V8O (P42/mnm)
functional: r2SCAN
modulus of rigidity: 72 GPa
elastic modulus: 193 GPa

LuFeZn<sub>4</sub> (F-43m)
functional: revTPSS
total magnetic moment per atom: 0.2 μB per atom

HfNb<sub>2</sub>P (Cmcm), P = 10 GPa
functional: r2SCAN
mean atomic volume: 17 Å³/atom

Cs2ZnBr4 (Pnma)
functional: HSE06
computed band-gap energy: 5.2 eV

C<sub>6</sub>H<sub>8</sub>CdI<sub>2</sub>N<sub>4</sub>(001) surface (C2/c), H termination above CH, from the bulk band edges
functional: HSE06
surface ionization potential: 5.5 eV

BaP (P-62m)
functional: r2SCAN+rVV10 shifted to the HSE06 gap
zero-frequency electronic refractive index: 2.69
electronic dielectric constant: 7.23
RI at 589 nm: 3.03
Δn (long-wavelength limit): 0.381
refractive-index anisotropy at 589 nm: 0.701
threshold energy for direct absorption of 1 per micrometer: 1.70 eV

Pt3Si2 (Cmcm)
functional: r2SCAN
per-atom electron population of the occupied Pt(5d) states: 9.0
occupied Pt 5d band centre relative to E<sub>F</sub>: -4.29 eV
per-atom electron population of the occupied Si(3p) states: 2.7
occupied Si 3p band centre relative to E<sub>F</sub>: -5.11 eV

Y<sub>5</sub>ScN<sub>6</sub> (C2/m)
functional: r2SCAN
position of the strongest Raman peak: 586 1/cm
strongest Raman peak area as % of total spectral area: 23
differential Raman cross section per unit volume of the strongest line: 160 ×10⁻⁹ per cm per sr
total Raman efficiency S<sub>tot</sub>: 710 ×10⁻⁹ per cm per sr
average electronic dielectric constant: 9.74

Cu5InSe4 (P21)
functional: r2SCAN+rVV10
total magnetic moment per atom: 0.0 μB per atom

Mg<sub>3</sub>ZnSe<sub>4</sub> (P-43m), F-on-Se substitution
functional: HSE06
(1+/1−) CTL above the VBM: 2.80 eV
(1+/1−) CTL below the CBM: 0.45 eV

fluorite ceria, O vacancy adjacent to a Sc-on-Ce substitution
functional: HSE06
(2+/1+) CTL above the VBM: 0.69 eV
(2+/1+) CTL below the CBM: 2.83 eV

PaGeMoO<sub>6</sub> (P-31c)
functional: r2SCAN+U
avg. spin mag. moment per Mo (own + induced): 3 Bohr magnetons

V4Ir6AlIn (I4/mmm)
functional: HISS
remark: doubtful: the cell and its end members may not have kept one structure
ΔE<sub>mix</sub> vs. P4/mmm V<sub>2</sub>Ir<sub>3</sub>Al and P4/mmm V<sub>2</sub>Ir<sub>3</sub>In: 49.98 meV atom⁻¹

MgPt<sub>2</sub>Si<sub>2</sub> (C2/m)
functional: HSE12
lowest ω<sub>opt</sub>(Γ) (< 0 if imaginary): 104.5 1/cm

C12H16O2 (P21/c)
functional: r2SCAN+rVV10
mean atomic volume: 8 Å³/atom

SrSbAsO<sub>6</sub> (P312), at T = 600 K
functional: r2SCAN
median heat-carrier speed in the most thermally conductive direction: 2.4 km/s
median phonon lifetime (heat-carrying modes, κ<sub>max</sub> direction): 5.1 ps